{"compound": "rhombohedral Sc4NiRh2Ga", "space_group": "R-3m, #166", "method": "DFT-r2SCAN", "real relative permittivity (n² − k²) at 633 nm": -1.2, "imaginary permittivity ε″ at 633 nm": 6.7}
{"compound": "tetragonal CS2 (carbon disulphide)", "space_group": "P42/mnm, #136", "system": "at 2 gigapascals", "method": "HSE06+BSE", "Eb (lowest direct exciton) [eV]": 1.588, "optical gap (lowest bright exciton) [eV]": 2.066}
{"compound": "cubic Ca3InSbTe3", "space_group": "Pm-3m, #221", "method": "r2SCAN+rVV10", "volume [Å³/atom]": 31.2}
{"compound": "rhombohedral SrCa2LaAg4", "space_group": "R-3m, #166", "method": "DFT-r2SCAN", "unscreened Drude plasma energy [eV]": 4.15, "lowest of the three principal unscreened plasma energies [eV]": 4.02, "lowest bulk plasmon energy [eV]": 10.28, "solar absorptance αs (opaque) [%]": 38, "visible light transmittance of a 10 nm film [%]": 42, "hyperbolic window width [eV]": 0.00}
{"compound": "triclinic Mg4CdHgSe6", "space_group": "P1, #1", "method": "DFT-HSE06", "lattice constant a [angstrom]": 7.363, "unit cell dimension b [angstrom]": 7.363, "lattice parameter c [angstrom]": 7.377, "volumetric mass density [g/cm3]": 4.498, "mean NN distance [angstrom]": 2.587}
{"compound": "tetragonal Si2CO6", "space_group": "I41/a, #88", "method": "r2SCAN+rVV10", "formation energy [eV atom⁻¹]": -2.48}
{"compound": "monoclinic Sr2Sb2O2Se3", "space_group": "C2/m, #12", "method": "DFT-r2SCAN", "remark": "has imaginary modes", "high-frequency dielectric constant ε∞": 9.79, "refr. index": 3.13, "birefringence magnitude": 1.537, "reflectance in the transparent region below the gap": 0.266, "αe [Å³ per formula unit]": 38.4, "largest ωLO among the polar modes [cm-1]": 634}
{"compound": "orthorhombic Ba2CaMg", "space_group": "Imm2, #44", "method": "DFT-r2SCAN", "(ρλ)_max (worst transport axis) [×10⁻¹⁶ Ω m²]": 52.4, "degree of spin polarization of the current [%]": -7}